First-principles data

r2SCAN+rVV10 gives LiLa2Rh2 in P4/mbm a cell volume of 226.3 Å³ and a number of formula units Z of 2. PBE+D3(BJ) gives gamma-InSe in R3m a cell volume (hexagonal axes) of 351.9 Å³ and a number of atoms in the cell of 12. SevenNet-l3i5 (machine-learned potential) predicts that LaAl2BO6 in R32 has a cell volume (hexagonal axes, Z = 3) of 300.8 Å³. r²SCAN predicts that YRhSi in P4/nmm has a cell volume (Z = 2) of 112.6 Å³. r²SCAN gives BiTaO4 in Pnna a cell volume (Z = 4) of 332.9 Å³ and a volume per atom of 13.87 Å³. r²SCAN gives CaYAl in P63/mmc a cell volume of 329.6 Å³ and a number of formula units Z of 4. GGA-PBEsol gives Pb7Se3Te4 in R3m a cell volume (hexagonal axes) of 1310 Å³ and a number of formula units Z of 3. DFT-LDA gives TaNbAs2 in Imm2 a cell volume of 134.1 Å³ and a number of formula units Z of 2. r²SCAN predicts that L12 CrPt3 in Pm-3m has a cell volume of 59.15 Å³, a number of formula units Z of 1 and a volume per atom of 14.79 Å³. HSE gives Pb5SSe2Te2 in Immm a cell volume of 618.4 Å³ and a number of atoms in the cell of 20. r²SCAN gives alpha-quartz GeO2 in P3121 a cell volume (9 atoms) of 122.2 Å³ and a volume per atom of 13.58 Å³. DFT-LDA predicts that ZrPtS2Se2 in P3m1 has a cell volume of 121.1 Å³ and a number of atoms in the cell of 6. r²SCAN gives Ho6Cu16Al7 in Fm-3m a cell volume (116 atoms) of 1817 Å³ and a volume per atom of 15.66 Å³. DFT-LDA gives ZrAu2In in Pmmm a cell volume (Z = 1) of 75.22 Å³ and a volume per atom of 18.81 Å³. PBE+SOC predicts that B2 VRu in Pm-3m has a cell volume of 27.08 Å³, a number of formula units Z of 1 and a volume per atom of 13.54 Å³. GGA-PBEsol predicts that Al4TeSeS2 in Fmm2 has a cell volume of 722.5 Å³, a number of atoms in the cell of 32 and a volume per atom of 22.58 Å³.